According to DFT-r2SCAN, Ge1 Y1 Zn1 (space group P6₃/mmc, no. 194) (remark: metallic, and in good metals electrons carry most of the heat) has a κ_e (Wiedemann–Franz, 300 K) of 24 W m⁻¹ K⁻¹, a B/G of 1.38, a compressional wave velocity of 5.18 km/s, a S-wave velocity V_S of 3.15 km/s, an average sound velocity of 3.48 km/s, a Θ_D of 380 K and a glass limit of κ_lat of 0.86 W m⁻¹ K⁻¹.

At the DFT-r2SCAN level, SrZn (space group Cmcm) (remark: metallic, and in good metals electrons carry most of the heat) shows a κ_e (Wiedemann–Franz, 300 K) of 23 W m⁻¹ K⁻¹, a B/G of 2.70, a compressional wave velocity of 3.12 km/s, a S-wave velocity V_S of 1.55 km/s, an average sound velocity of 1.74 km/s, a Θ_D of 165 K and a glass limit of κ_lat of 0.35 W m⁻¹ K⁻¹.

According to DFT-r2SCAN, Al2 Mo5 V1 (space group P-4m2, no. 115) (remark: metallic, and in good metals electrons carry most of the heat) has a κ_e (Wiedemann–Franz, 300 K) of 26 W m⁻¹ K⁻¹, a B/G of 1.81, a compressional wave velocity of 6.97 km/s, a S-wave velocity V_S of 3.93 km/s, an average sound velocity of 4.37 km/s, a Θ_D of 529 K and a glass limit of κ_lat of 1.4 W m⁻¹ K⁻¹.

According to DFT-r2SCAN, In1 Ni5 P1 (space group P4/mmm, no. 123) (remark: metallic, and in good metals electrons carry most of the heat) has a κ_e (Wiedemann–Franz, 300 K) of 64 W m⁻¹ K⁻¹, a B/G of 2.32, a compressional wave velocity of 5.88 km/s, a S-wave velocity V_S of 3.08 km/s, an average sound velocity of 3.44 km/s, a Θ_D of 446 K and a glass limit of κ_lat of 1.3 W m⁻¹ K⁻¹.

As measured, N1 Zr1 (Fm-3m) has a Debye temperature of 515 K (calorimetric). At the DFT-r2SCAN level, N1 Zr1 (space group P6₃/mmc, no. 194) (remark: metallic, and in good metals electrons carry most of the heat) shows a κ_e (Wiedemann–Franz, 300 K) of 41 W m⁻¹ K⁻¹, a B/G of 1.67, a compressional wave velocity of 8.02 km/s, a S-wave velocity V_S of 4.63 km/s, an average sound velocity of 5.14 km/s, a Θ_D of 667 K and a glass limit of κ_lat of 1.8 W m⁻¹ K⁻¹.